DFT results

* Co<sub>2</sub>HfSi<sub>2</sub> (I4/mmm), under biaxial strain of +0.75% in the (100) plane: r2SCAN meta-GGA lowest zone-center optical phonon frequency (negative if imaginary) 139.7 cm^-1
* 2H-MoTe<sub>2</sub> (P6<sub>3</sub>/mmc), [1-100]–[0001] shear strain: +4.5%: r2SCAN+rVV10 lowest zone-center optical phonon frequency (negative if imaginary) 18.90 cm^-1
* InSe (C2/m), -1.5% biaxial strain in the (100) plane: HSE06+D3 lowest zone-center optical phonon frequency (negative if imaginary) 66.65 cm^-1
* Au2SiS3 (Cmc21): r2SCAN+D3(BJ)-ATM lowest zone-center optical phonon frequency (negative if imaginary) 35.90 cm^-1, average ε<sub>∞</sub> 6.235, mean long-wavelength refractive index 2.497
* Hg<sub>3</sub>S<sub>2</sub>Te (Imm2): PET-OMAD-S (machine-learned potential) lowest zone-center optical phonon frequency (negative if imaginary) 17.30 cm^-1
* RuNiAg2 (Fm-3m): PET-OMat-S (machine-learned potential) lowest zone-center optical phonon frequency (negative if imaginary) 109.6 cm^-1
* BaPdAlGa (R3m): r2SCAN meta-GGA lowest zone-center optical phonon frequency (negative if imaginary) 65.98 cm^-1
* SrIn2O4 (Pnma): r2SCAN meta-GGA lowest zone-center optical phonon frequency (negative if imaginary) 71.34 cm^-1, average ε<sub>∞</sub> 4.183, mean long-wavelength refractive index 2.045
* K<sub>2</sub>TeBr<sub>3</sub>Cl<sub>3</sub> (Cm): r2SCAN meta-GGA lowest zone-center optical phonon frequency (negative if imaginary) -26.32 cm^-1, average ε<sub>∞</sub> 3.461, mean long-wavelength refractive index 1.860
* TiIrGe (P-6m2), -0.75% uniaxial strain along [0001]: HSE06 hybrid DFT lowest zone-center optical phonon frequency (negative if imaginary) 115.3 cm^-1
* Hf2Mo3Pt (R-3m): HSEsol lowest zone-center optical phonon frequency (negative if imaginary) 86.16 cm^-1
* CoCu<sub>2</sub>In (P4/mmm): MACE-MPA-0 (machine-learned potential) lowest zone-center optical phonon frequency (negative if imaginary) 102.2 cm^-1
* Mo<sub>2</sub>CuRuNi<sub>2</sub>Ga<sub>2</sub> (C222): DFT (PBEsol) lowest zone-center optical phonon frequency (negative if imaginary) 57.30 cm^-1
* LaScPt<sub>2</sub>Zn (I-4m2): AM05 lowest zone-center optical phonon frequency (negative if imaginary) 78.12 cm^-1
* LaLuCu<sub>2</sub>O<sub>2</sub>Se<sub>2</sub> (P4mm), under biaxial strain of -1% in the (100) plane: r2SCAN meta-GGA lowest zone-center optical phonon frequency (negative if imaginary) 50.12 cm^-1, average ε<sub>∞</sub> 7.338, mean long-wavelength refractive index 2.709
* high-pressure clinoenstatite (MgSiO<sub>3</sub>) (C2/c), 4 GPa: PET-MAD-S 1.6 (machine-learned potential) lowest zone-center optical phonon frequency (negative if imaginary) 171.2 cm^-1